Simulation summary

With PBE, we obtain for PbGe$_3$O$_8$ (space group #65) a cell volume of 261.7 Å³ and a number of atoms in the cell of 24.
With r2SCAN, we obtain for Li$_2$BaSrH$_6$ (space group #225) a unit cell volume (40 atoms) of 476.0 Å³.
With r2SCAN+rVV10, we obtain for Ca$_9$Sn$_3$Si$_4$O$_{16}$I$_8$ (space group #1) a cell volume V of 782.4 Å³ and a number of formula units Z of 1.
With MACE-MPA-0 (machine-learned potential), we obtain for TiIr$_4$Al (space group #216) a unit cell volume of 384.4 Å³ and a number of atoms in the cell of 24.
Calculations on NaLaTi$_2$O$_6$ (sodium lanthanum titanate) (space group #121) with PET-MAD-S 1.6 (machine-learned potential) yield a cell volume (20 atoms) of 229.6 Å³.
With r2SCAN, we obtain for TaNbWMo (space group #216) a unit cell volume (16 atoms) of 267.7 Å³ and a volume per atom of 16.73 Å³.
With PBEsol, we obtain for VMnNi$_6$ (space group #25) a conventional cell volume of 85.83 Å³ and a number of formula units Z of 1.
With LDA, we obtain for Y$_2$NiZn (space group #123) a volume of the unit cell (4 atoms) of 77.57 Å³ and a volume per atom of 19.39 Å³.
Calculations on LiZrPdGa (space group I-4m2) with PBEsol yield a unit-cell volume (Z = 2) of 122.6 Å³.
With r2SCAN+rVV10, we obtain for Tl2Cu2GeSe4 (space group Fmm2) a unit cell volume (36 atoms) of 841.7 Å³.
Calculations on CuCoO(PO4) (space group Imma) with r2SCAN+U yield a unit cell volume of 343.4 Å³, a number of formula units Z of 4 and a volume per atom of 10.73 Å³.
With optB86b-vdW, we obtain for HgSO$_4$ (mercuric sulfate) (space group #31) a volume of the unit cell (Z = 2) of 155.6 Å³ and a volume per atom of 12.97 Å³.
Calculations on LaTaO$_4$ (lanthanum tantalate) (space group #88) with r2SCAN yield a unit cell volume of 339.2 Å³ and a number of atoms in the cell of 24.
With HSE06, we obtain for RuPt$_3$ (space group #139) a cell volume (8 atoms) of 117.0 Å³.
Calculations on ZrPt$_2$S$_5$Se (space group #156) with HSE06+D3(BJ) yield a conventional cell volume (9 atoms) of 168.5 Å³.
Calculations on Tl$_3$AsO$_4$ (thallium(I) arsenate) (space group #173) with PBEsol yield a unit-cell volume of 336.4 Å³, a number of formula units Z of 2 and a volume per atom of 21.03 Å³.
With rev-vdW-DF2, we obtain for CdGeO$_2$ (space group #8) (remark: doubtful: it relaxed to a cell whose proportions differ from the given one's by over 8%) a unit cell volume of 222.9 Å³ and a number of formula units Z of 4.
With PBEsol, we obtain for MgZnO$_2$ (space group #12) a unit-cell volume of 152.7 Å³ and a number of formula units Z of 4.
With HSEsol, we obtain for Cs$_3$Sb$_2$I$_6$Cl$_3$ (space group #15) a cell volume of 2252 Å³ and a number of formula units Z of 4.
With r2SCAN+rVV10, we obtain for WSb$_2$F (space group #59) a volume of the conventional unit cell (Z = 2) of 176.6 Å³.
With r2SCAN, we obtain for Fe3Pt2Ga (space group Immm) a volume of the conventional unit cell (Z = 4) of 326.4 Å³.
Calculations on LiYSe$_2$ (space group #160) with PBEsol yield a volume of the conventional unit cell (hexagonal axes) of 279.2 Å³, a number of atoms in the cell of 12 and a volume per atom of 23.27 Å³.
With r2SCAN+rVV10, we obtain for Sc$_4$C$_2$S (space group #166) a volume of the unit cell (hexagonal axes, 21 atoms) of 342.7 Å³.
With r2SCAN+U+rVV10, we obtain for fingerite (Cu$_{11}$V$_6$O$_{26}$) a volume of the unit cell (Z = 1) of 482.5 Å³.